Computed values

Task: estimate the r2SCAN+rVV10 result for Na3InCl6 (space group P-31c).
Answer: unit cell volume 497.0 Å³, number of formula units Z 2 and volume per atom 24.85 Å³

Task: estimate the HSE result for SnPb3O6 (space group R-3, rhombohedral).
Answer: conventional cell volume (hexagonal axes) 428.5 Å³, number of formula units Z 3 and volume per atom 14.28 Å³

Task: estimate the HSEsol result for TaIrAl (space group Imma).
Answer: volume of the conventional unit cell (12 atoms) 179.3 Å³ and volume per atom 14.94 Å³

Task: estimate the HSE result for sodium tetraselenophosphate (space group Pmn21, orthorhombic).
Answer: conventional cell volume (Z = 2) 482.4 Å³

Task: estimate the rev-vdW-DF2 result for potassium nitrite (space group Cm, monoclinic).
Answer: volume of the conventional unit cell 146.3 Å³ and number of atoms in the cell 8

Task: estimate the PET-OMat-S (machine-learned potential) result for La5In3 (space group I4/mcm).
Answer: unit cell volume 1037 Å³ and number of formula units Z 4

Task: estimate the PET-OMAD-S+D3(BJ) (machine-learned potential) result for Sb6S3Se2Te4 (space group Cm, monoclinic).
Answer: conventional cell volume 791.5 Å³, number of formula units Z 2 and volume per atom 26.38 Å³

Task: estimate the LAK result for Pb2AgCuS2F2 (space group P-4m2).
Answer: volume of the conventional unit cell (8 atoms) 151.6 Å³ and volume per atom 18.96 Å³